Crystal & Space group & experimental value & Theory & Electronic heat capacity coefficient γ [mJ/(mol K²)] \\
\hline
CoNi5 & P4/mmm & - & PBEsol+DMFT & 117.66 \\
NbMo & Pm-3m & Nb0.5Mo0.5 (alloy, bcc, Im-3m): Sommerfeld coefficient = 2.01 mJ/(mol K²) & PBEsol+DMFT & 2.954 \\
Au$_{8}$TiZr & P4/m, No. 83 & - & PBEsol+DMFT & 12.10 \\
Ir$_{4}$Nb & I4/m, No. 87 & - & PBEsol+DMFT & 9.640 \\